First-principles data

lillianite (Bi2Pb3S6) | PBEsol (remark: from a calculation that gave no moduli) | C11: 99.4 GPa | C12: 44.5 GPa | C13: 35.0 GPa | C33: 94.4 GPa | C44: -3.9 GPa | C66: 40.6 GPa
Al4InN2Sb3 (R3m, rhombohedral) | PET-OMat-S (machine-learned potential) | C11: -43.64 GPa | C12: 158.2 GPa | C13: 43.00 GPa | C33: 129.1 GPa | C44: 20.72 GPa
RhHf3 (Pm-3n, cubic) | r²SCAN (remark: doubtful: the cell is unstable against strain in DFT) | C11: 169.0 GPa | C12: 135.4 GPa | C44: -51.82 GPa
W5B21 (P63/m) | HSEsol (remark: perhaps far from converged in the k-mesh; in the model cell's axes, which needn't be the real crystal's) | C11: 674 GPa | C12: 115 GPa | C13: 156 GPa | C33: 595 GPa | C44: 289 GPa | C66: 280 GPa
LaCaBa2Sb2 (P-4m2, tetragonal) | PBEsol (remark: doubtful: the cell is unstable against strain in DFT) | C11: 9.32 GPa | C12: 62.09 GPa | C13: 22.18 GPa | C33: 50.68 GPa | C44: 7.78 GPa
Ga4CuPd3La2 (P-4m2, tetragonal) | PET-OMAD-S (machine-learned potential) (remark: doubtful: it relaxed to a cell whose proportions differ from the given one's by over 8%) | C11: 110.8 GPa | C12: 89.85 GPa | C13: 91.19 GPa | C33: 129.6 GPa | C44: 14.00 GPa
Nb2TaTiGe2 (P4mm, tetragonal) | PBEsol (remark: doubtful: the cell is unstable against strain in DFT) | C11: 193.3 GPa | C12: 221.3 GPa | C13: 98.76 GPa | C33: 361.5 GPa | C44: 31.39 GPa
Nb7Ti (P4/mmm, tetragonal) | SevenNet-l3i5 (machine-learned potential) | C11: 178.0 GPa | C12: 179.7 GPa | C13: 144.5 GPa | C33: 206.5 GPa | C44: -2.71 GPa
BaSO4 (Pnma) | RPBE (remark: from a calculation that gave no moduli) | C11: 65.0 GPa | C12: 30.2 GPa | C13: 29.9 GPa | C33: 70.5 GPa | C44: -1.3 GPa | C66: 11.6 GPa
CoBa2Ge (R3m, rhombohedral) | PET-OMat-S (machine-learned potential) | C11: 41.30 GPa | C12: 17.96 GPa | C13: 0.35 GPa | C33: 0.56 GPa | C44: -0.02 GPa | highest zone-center phonon frequency of the computed cell: 196.5 cm^-1
Mg7Si4O16H2 (C2, monoclinic) | HSEsol (remark: in the model cell's axes, which needn't be the real crystal's) | C11: 272 GPa | C12: 70.7 GPa | C13: 93.7 GPa | C33: 296 GPa | C44: 94.2 GPa | C66: 88.7 GPa
Ni4CaSi6 (I-42m, tetragonal) | MACE-MPA-0 (machine-learned potential) | C11: 208.2 GPa | C12: 69.10 GPa | C13: 75.83 GPa | C33: 241.9 GPa | C44: 68.69 GPa
ZrWGe (P4/nmm) | MACE-MPA-0 (machine-learned potential) | C11: 241.6 GPa | C12: 247.4 GPa | C13: 70.47 GPa | C33: 303.3 GPa | C44: 82.31 GPa
CuCs2Cl4 (Pnma, orthorhombic) | MS2 (remark: from a calculation that gave no moduli) | C11: 20.4 GPa | C12: 6.5 GPa | C13: 10.3 GPa | C33: 20.9 GPa | C44: -0.4 GPa | C66: 3.3 GPa
NbSe3 (P21/m) | BLYP (remark: it relaxed far from the starting structure; from a calculation that gave no moduli) | C11: 0.3 GPa | C12: 0.8 GPa | C13: 2.4 GPa | C33: 19.4 GPa | C44: 12.3 GPa | C66: 1.5 GPa
NiNa2O2 (P-3m1, trigonal) | CHGNet 0.3.0 (machine-learned potential) (remark: doubtful: it relaxed to a cell whose proportions differ from the given one's by over 8%) | C11: 83.07 GPa | C12: 31.06 GPa | C13: 2.06 GPa | C33: -6.69 GPa | C44: -4.77 GPa
Ba(IO3)2·H2O (C2/c, monoclinic) | revPBE (remark: from a calculation that gave no moduli) | C11: 8.8 GPa | C12: 5.3 GPa | C13: 9.9 GPa | C33: 56.5 GPa | C44: 14.9 GPa | C66: -6.5 GPa
Al2Cu4Ni (I4mm, tetragonal) | MACE-MPA-0 (machine-learned potential) | C11: 112.5 GPa | C12: 140.5 GPa | C13: 109.6 GPa | C33: 187.0 GPa | C44: 80.03 GPa